Computed values

Ta5TiC6 in C2/m, No. 12 was studied in r2SCAN, for the best-conducting or the mean polarisation (remark: above a zero of ε1 at 2.38 eV that is too damped to count), where its lowest plasmon resonance energy (max-conductivity or avg. polarization) equals 23.97 eV. CaZn2 in P63/mmc was studied in r2SCAN, for the best-conducting or the mean polarisation, where its lowest plasmon resonance energy (max-conductivity or avg. polarization) equals 11.43 eV.